Computed values

Task: estimate the PBEsol result for trigonal InPd6Gd2 (P-3m1).
Answer: unit cell volume 166.7 Å³, number of formula units Z 1 and volume per atom 18.52 Å³

Q: What does PBEsol give for tetragonal CaLiBN2 (I-4m2)?
A: The unit cell volume is 159.1 Å³ and the number of atoms in the cell is 10.

Q: What does r2SCAN+U give for tetragonal VBa3O5 (P4/mmm)?
A: The unit cell volume is 149.0 Å³ and the number of formula units Z is 1.

Task: estimate the r2SCAN result for cubic NiCo4 (P2_13).
Answer: unit cell volume (Z = 4) 218.0 Å³ and volume per atom 10.90 Å³

Q: What does r2SCAN give for monoclinic Ga3O4 (C2/m)?
A: The unit cell volume (Z = 22) is 1689 Å³.

Q: What does PBE give for tetragonal SnNa5Sb4 (P4/m)?
A: The unit cell volume (Z = 1) is 264.4 Å³.

Q: What does MS1 give for orthorhombic VZrHf2N4 (Pmmm)?
A: The unit cell volume (8 atoms) is 89.74 Å³.

Task: estimate the r2SCAN result for tetragonal Ga2SiTe (I-42d).
Answer: unit cell volume 413.0 Å³ and number of atoms in the cell 16

Q: What does r2SCAN give for orthorhombic ZrZnCa2S5 (Cmc2_1)?
A: The unit cell volume is 773.3 Å³ and the number of atoms in the cell is 36.

Q: What does HSE06+D3 give for SO3I2Cl (P-1)?
A: The unit cell volume is 317.1 Å³ and the number of formula units Z is 2.

Task: estimate the r2SCAN result for Cu2Au3Zn (Cmmm).
Answer: unit cell volume (Z = 4) 356.4 Å³ and volume per atom 14.85 Å³

Q: What does PET-OMAD-S (machine-learned potential) give for orthorhombic RhNb (Pmma)?
A: The unit cell volume (12 atoms) is 184.1 Å³.

Q: What does r2SCAN give for tetragonal HfZrO4 (I4_1/a)?
A: The unit cell volume is 267.0 Å³ and the number of formula units Z is 4.

Q: What does PET-OMAD-S (machine-learned potential) give for cubic CoRuSc2 (Fm-3m)?
A: The unit cell volume is 242.9 Å³, the number of atoms in the cell is 16 and the volume per atom is 15.18 Å³.

Q: What does rVV10 give for TiV (P-6m2)?
A: The unit cell volume (2 atoms) is 31.14 Å³.

Task: estimate the r2SCAN result for rhombohedral Ir2Ba3O9 (R-3c).
Answer: unit cell volume (hexagonal axes) 1225 Å³ and number of atoms in the cell 84

Task: estimate the PET-OMAD-S (machine-learned potential) result for tetragonal MoNb2 (I4/mmm).
Answer: unit cell volume (6 atoms) 100.4 Å³

Q: What does PET-OMat-S (machine-learned potential) give for Pd2Au8InSn (P-1)?
A: The unit cell volume is 218.0 Å³ and the number of atoms in the cell is 12.

Task: estimate the r2SCAN+U result for orthorhombic GaMnCa2O5 (Ima2).
Answer: unit cell volume 441.4 Å³ and number of atoms in the cell 36

Task: estimate the PET-MAD-S 1.6 (machine-learned potential) result for rhombohedral IrNaTe2 (R3m).
Answer: unit cell volume (hexagonal axes) 307.5 Å³ and number of formula units Z 3

Q: What does B3LYP give for cubic K (Im-3m)?
A: The unit cell volume is 150.7 Å³ and the number of atoms in the cell is 2.

Q: What does HSE06 give for Cu2ZnSiS4 (Pmn21)?
A: The unit cell volume (16 atoms) is 293.3 Å³.

Task: estimate the r2SCAN result for In (Fm-3m).
Answer: unit cell volume (4 atoms) 105.0 Å³

Task: estimate the HSE06+D3 result for triclinic Au4BiSb4P7F48 (P1).
Answer: unit cell volume (64 atoms) 1055 Å³

Task: estimate the r2SCAN result for orthorhombic AuFeSe2 (Pna2_1).
Answer: unit cell volume (16 atoms) 379.2 Å³ and volume per atom 23.70 Å³

Task: estimate the PBE+U result for monoclinic CrBaSiO5 (C2/c).
Answer: unit cell volume 416.3 Å³ and number of formula units Z 4

Q: What does vdW-DF3-opt1 give for tetragonal BaLiP (P4/nmm)?
A: The unit cell volume is 143.3 Å³ and the number of atoms in the cell is 6.

Q: What does MACE-MPA-0 (machine-learned potential) give for tetragonal Al5Pt4Rh (P4/m) (remark: doubtful: it relaxed to a cell whose proportions differ from the given one's by over 8%)?
A: The unit cell volume (10 atoms) is 143.5 Å³.

Q: What does r2SCAN+rVV10 give for trigonal SnGe7Si4 (P3m1)?
A: The unit cell volume is 270.8 Å³, the number of formula units Z is 1 and the volume per atom is 22.56 Å³.

Q: What does r2SCAN+rVV10 give for Mn2PdTe6 (P-31m)?
A: The unit cell volume (Z = 1) is 231.5 Å³ and the volume per atom is 25.72 Å³.

Q: What does r2SCAN give for tetragonal Ni2ScBaSi2 (P4mm)?
A: The unit cell volume (Z = 1) is 122.2 Å³ and the volume per atom is 20.36 Å³.

Q: What does r2SCAN+rVV10 give for monoclinic RuBi2O6 (Cm)?
A: The unit cell volume (36 atoms) is 459.7 Å³ and the volume per atom is 12.77 Å³.